DFT results

formula & space group & system & theory & remark & result \\
\hline
SnFeNbLi & No. 216 & - & PET-OMat-S (machine-learned potential) & - & shear modulus (Hill average) 71.01 GPa; Young's modulus (Hill average) 181.9 GPa; elastic constant C11 234.0 GPa; elastic constant C12 90.89 GPa; elastic constant C44 70.64 GPa; Poisson's ratio (Hill average) 0.281 \\
Zr2PdAl3 & P63/mmc & (10-10) surface, 13.9 Å film & GAM & doubtful: it includes the strain energy of another functional's geometry & surface energy 2.30 J/m² \\